Simulation summary

crystal; space group; theory; Er-projected mean phonon frequency [1/cm]; Bi-projected mean phonon frequency [1/cm]; O-projected mean phonon frequency [1/cm]; Cl-projected mean phonon frequency [1/cm]
ErBi2O4Cl; P4/mmm; r2SCAN; 127; 117; 403; 119